Calculated properties

r²SCAN predicts that HfTaCo4 (F-43m) has a magnitude of m_s(Hf) with SOC of 0.16 μB, a magnitude of m_s(Co) with SOC of 1.38 μB and a net spin moment μ_S from a spin-orbit calculation of 4.71 μB per formula unit.

r²SCAN predicts that URhSn(11-21) surface (P-62m) (RhSn termination above U) has a work function Φ of 4.0 eV.

r²SCAN predicts that CeCd(PO4)2 (I-4m2) has an energy above hull (E_hull) of 0.0 meV per atom, a crystal binding energy relative to isolated atoms of 5.53 eV per atom and a theoretical density of 5.00 g/cm³.

r²SCAN+D3(BJ) gives Br (C2/m) (under an applied pressure of 4 GPa) a longest Br–neighbour distance in the first coordination sphere of 2.339 angstrom and a (V − V_0)/V_0 of -20.08 %.

r²SCAN predicts that Zr6InC (R-3) has a spontaneous magnetization of 0.073 T and a Fermi-level spin polarization of 12 %.

r²SCAN+rVV10 gives Ba2GaGeAs (Pmmn) a Fermi-level DOS projected onto As 4p orbitals (per eV per As atom) of 0.10.

PBEsol gives Hf3Si4C7 (R3m) a V/N of 13 Å^3/atom.

r²SCAN with HSE06 band edges predicts that Li_Zn in Zn3BeSe4 (P-43m) (under the most favorable growth conditions for the defect) (remark: further charges may be stable) has a formation energy E_f of the defect with charge 0 for a Fermi level at the top of the valence band of 1.02 eV and a formation energy E_f of the defect with charge -1 for a Fermi level at the top of the valence band of 1.26 eV.

r²SCAN with HSE06 band edges predicts that Va_Zn in ZnGa2O4 (Imma) (under the most favorable growth conditions for the defect) (remark: further charges may be stable) has a ΔH_f (E_F = E_VBM + E_g/2) of 2.88 eV.

SevenNet-0 (machine-learned potential) predicts that Y2PdTe (R-3m) has a G_VRH of 22.69 GPa, a Hill Young's modulus E_H of 61.10 GPa, an elastic constant C11 of 90.30 GPa, an elastic constant C12 of 45.84 GPa, an elastic constant C13 of 56.63 GPa and an elastic constant C33 of 101.8 GPa.

r²SCAN predicts that InTi4N3(0001) surface (P6_3/mmc) has a work function Φ of 4.5 eV.

r²SCAN+rVV10 predicts that Cs2NbCl5F (I4mm) has a magnitude of the Nb quadrupole coupling constant of 39.8 MHz, a highest-frequency Nb NQR line of 6.64 MHz, an electric field gradient V_zz at F of 2.45 ×10²¹ V/m² and an EFG asymmetry parameter η at the F site of 0.00.